First-principles data

According to DFT (PBEsol), Ti2AlC MAX phase (space group P63/mmc) has a unit cell volume of 108.9 Å³ and a number of formula units Z of 2. According to r²SCAN+rVV10, BiAuBa2 (space group P4/mmm) has a volume of the unit cell of 142.4 Å³ and a number of formula units Z of 1. At the DFT (PBE) level, HgCaAs (space group P-62m) shows a cell volume V (9 atoms) of 225.0 Å³. At the DFT (r2SCAN) level, In3SbO7 (space group Cmcm) shows a cell volume V (Z = 4) of 535.5 Å³. At the PBE+U level, Na3MnO3 (space group P21/c) shows a cell volume (Z = 4) of 399.6 Å³ and a volume per atom of 14.27 Å³. According to DFT (r2SCAN), rock salt SrS has a conventional cell volume (8 atoms) of 220.7 Å³ and a volume per atom of 27.59 Å³. At the SevenNet-l3i5 (machine-learned potential) level, FeCo (space group P-6m2) shows a unit cell volume (Z = 1) of 22.07 Å³. At the DFT (r2SCAN) level, B82 InNi2 shows a volume of the unit cell of 81.60 Å³ and a number of atoms in the cell of 6. According to DFT (r2SCAN), InLi2 (space group Cmcm) has a unit cell volume (Z = 4) of 222.8 Å³. According to r²SCAN+U, V6O7F5 (space group P1) has a unit cell volume of 194.4 Å³ and a number of formula units Z of 1. According to optB88-vdW, Sb4NCl (space group P3m1) has a unit-cell volume of 312.2 Å³ and a number of formula units Z of 2. At the DFT (PBEsol) level, Nb2MoSi2 (space group P4/mbm) shows a unit cell volume (10 atoms) of 150.9 Å³. According to DFT (r2SCAN), Zn2Ag7 (space group P-62m) has a unit cell volume (9 atoms) of 149.6 Å³. At the r²SCAN-L level, SnMn2Ge (space group I4mm) shows a unit cell volume of 120.9 Å³ and a number of atoms in the cell of 8. According to DFT (r2SCAN), Ti2TaHfO8 (space group C2/m) has a cell volume V of 273.3 Å³ and a number of formula units Z of 2. At the r²SCAN+D3(BJ) level, ReHf2S3Se3 (space group Cm) shows a volume of the conventional unit cell of 391.4 Å³, a number of atoms in the cell of 18 and a volume per atom of 21.75 Å³. At the DFT (PBEsol) level, ZrTi2N (space group Cmmm) shows a cell volume (Z = 2) of 117.8 Å³ and a volume per atom of 14.72 Å³. According to DFT (r2SCAN), PtCoV6 (space group Pm-3) has a conventional cell volume of 104.5 Å³ and a number of formula units Z of 1. According to DFT (r2SCAN), ZnCu3Ca2P4 (space group P-4m2) has a unit cell volume of 162.5 Å³, a number of atoms in the cell of 10 and a volume per atom of 16.25 Å³. According to SevenNet-l3i5 (machine-learned potential), Sn2ZrTiO6 (space group P4mm) has a unit cell volume (10 atoms) of 144.3 Å³. According to MS2, Hg3AsS4Cl (space group P6_3mc) has a volume of the unit cell (18 atoms) of 453.2 Å³. According to DFT (r2SCAN), Ga5Fe2Ba (space group Immm) has a unit-cell volume of 306.3 Å³, a number of atoms in the cell of 16 and a volume per atom of 19.15 Å³. According to AM05, AgZn2W (space group P4/mmm) has a cell volume of 58.53 Å³, a number of atoms in the cell of 4 and a volume per atom of 14.63 Å³. According to DFT (r2SCAN), Ir2Mg3La (space group C2/m) has a conventional cell volume (Z = 4) of 498.5 Å³. According to DFT (r2SCAN), Y2Rh3Ga (space group R-3m) has a unit-cell volume (hexagonal axes, Z = 3) of 319.1 Å³. At the DFT (r2SCAN) level, ScB3O6 (space group Ibam) shows a unit-cell volume of 356.0 Å³, a number of formula units Z of 4 and a volume per atom of 8.900 Å³. At the DFT (PBEsol) level, CaSnTe2 (space group P4/mmm) shows a unit cell volume (4 atoms) of 125.1 Å³. According to rev-vdW-DF2, 1T-ZrTe2 (space group P-3m1) has a cell volume (Z = 1) of 89.37 Å³ and a volume per atom of 29.79 Å³. At the SevenNet-0 (machine-learned potential) level, Zr5Ni2Ag (space group P-4m2) shows a volume of the conventional unit cell (Z = 1) of 150.3 Å³. According to DFT (r2SCAN), IrCoTi4 (space group P4/mmm) has a volume of the unit cell of 89.16 Å³ and a number of formula units Z of 1. At the DFT (r2SCAN) level, Ir3LaO6 (space group C2/m) shows a volume of the conventional unit cell (20 atoms) of 274.0 Å³ and a volume per atom of 13.70 Å³. According to SOGGA11, Au2Ni2SnSb (space group I4mm) has a conventional cell volume of 216.9 Å³ and a number of atoms in the cell of 12.